When a Zr contact to CdSe(0001) is calculated with r²SCAN, the γ_int is -0.93 J/m2.
When a CrB contact to GaN(10-10) is calculated with r²SCAN, the γ_int is 3.02 J/m2.
When a HfRh3 contact to GaAs(001) is calculated with r²SCAN, the γ_int is 0.30 J/m2.
When Sc3Si5 on ZnSe(001) is calculated with r²SCAN, the γ_int is -0.19 J/m2.
We ran r²SCAN on Ti3SiC2 on BeTe(110) and found that its γ_int is -0.277 J/m2.
We ran r²SCAN on Hf on 4H-SiC(0001) and found that its γ_int is -0.16 J/m2.
When IrSi on InGaAs2(110) is calculated with r²SCAN, the γ_int is 1.23 J/m2.
We ran r²SCAN on Zr2Ag on 3C-SiC(110) and found that its γ_int is 1.55 J/m2.
We ran r²SCAN on a CoSn2 contact to AlGaAs2(110) and found that its γ_int is 0.77 J/m2.
When a WNi4 contact to Si(111) is calculated with r²SCAN, the γ_int is -0.70 J/m2.
When a Lu3Si5 contact to Si(111), with segregated Mg is calculated with r²SCAN, the γ_int is 0.47 J/m2.
When a Ni5Ga3 contact to Si(110) is calculated with r²SCAN, the γ_int is 0.18 J/m2.
When an Ir2Si contact to Ge(110) is calculated with r²SCAN, the γ_int is 1.25 J/m2.
When a Cr3Ga contact to 3C-SiC(001) is calculated with r²SCAN, the γ_int is 2.48 J/m2.
We ran r²SCAN on a VRh3 contact to 6H-SiC(0001) and found that its γ_int is 0.62 J/m2.
We ran r²SCAN on Sc2Sb on ZnO(0001) and found that its γ_int is -5.26 J/m2.